DFT results

Tm2FeAl3 (space group P63/mmc) by r2SCAN => density 7.05 g/cm³, energy above competing phases -11 meV/atom, states at Fermi level 0.61 per eV per atom
rhombohedral DyTlPo2 (space group No. 166) by r2SCAN+rVV10 => electron mass (in the ab plane) 0.36 m_e, electron mass (along c) 3.4 m_e
YMn4Al8 (space group I4/mmm) by r2SCAN => shear modulus 83.0 GPa, Young's modulus 193 GPa, Poisson ratio 0.16, density 4.33 g/cm³, hydrostatic bulk modulus 95.7 GPa, universal anisotropy index 0.10
tetragonal VCo5Al4 (space group No. 123) by r2SCAN => largest spin moment within a sphere 1.25 μB
vertical HfSe3/HfS2 heterostructure of monolayers by HSE06 with r2SCAN's spin-orbit shift => calculated lower sheet's gap 2.01 eV, calculated upper sheet's gap 1.05 eV
WSe2(0001)/BP(111)B heterojunction by r2SCAN+rVV10 with HSE06 band edges => valence offset (film less substrate) 0.876 eV, conduction offset (film less substrate) 0.342 eV
MgGa5 (space group C2/m), neutral Mg-on-Ga antisite (site 1 of 3), 36-atom cell, Mg-rich by r2SCAN => defect formation energy -0.32 eV
tetragonal NdMnSi (space group No. 129) by r2SCAN (remark: 4f levels left out) => calculated band gap 0.00 eV
cubic CaGeF6 (space group No. 225) by r2SCAN => energy above hull 7 meV/atom, cohesive energy 4.70 eV/atom, density 2.85 g/cm³
orthorhombic La3RhAg (space group No. 62) by r2SCAN => mean Bader charge (La) 1.12 e, mean Bader charge (Rh) -1.87 e, mean Bader charge (Ag) -1.49 e
tetragonal CrRuIr2 (space group No. 123) by r2SCAN => electrons per atom (filled shells, Cr 3d) 5.0, band centre from the Fermi level (filled shells, Cr 3d) -2.30 eV, electrons per atom (filled shells, Ru 4d) 7.2, band centre from the Fermi level (filled shells, Ru 4d) -3.12 eV, electrons per atom (filled shells, Ir 5d) 7.8, band centre from the Fermi level (filled shells, Ir 5d) -3.62 eV
Na3HoCl6 (space group P21/c) by r2SCAN+rVV10 => mean on site force constant (Na) 31 N/m, mean on site force constant (Ho) 179 N/m, mean on site force constant (Cl) 60 N/m
hexagonal SrGa2 (space group No. 191) by r2SCAN => shear modulus 37 GPa, Young's modulus 88 GPa
Si0.54Ta0.39Mg0.07Ox glass by a learned potential => density 4.189 g/cm³, number density 64.904 atoms/nm³, mean coordination of the cations 4.552
orthorhombic MoBr4 (space group No. 36) by r2SCAN+U+rVV10 => energy above hull 104 meV/atom, density 4.75 g/cm³
tetragonal SrCoPdAs2 (space group No. 119) by r2SCAN => elastic constant (C11) 144 GPa, elastic constant (C12) 33.8 GPa, elastic constant (C13) 53.3 GPa, elastic constant (C33) 69.1 GPa, elastic constant (C44) 35.7 GPa, elastic constant (C66) 38.2 GPa